RbNaSr2Br6 in R3
functional: r²SCAN+rVV10
ΔE_hull: 72 meV atom⁻¹
E_coh: 3.64 eV atom⁻¹
density: 3.46 g cm⁻³

Bi3FeMo2O12 in C2/c
functional: r²SCAN+U
ΔE_hull: 0.0 meV atom⁻¹
density: 7.11 g cm⁻³
DFT+SOC formation energy: -1.658 eV atom⁻¹
measured: Bi3FeMo2O12 (phase not stated): density = 7.16 g/cm³ (monoclinic, Fe and Mo ordered, powder X-ray diffraction)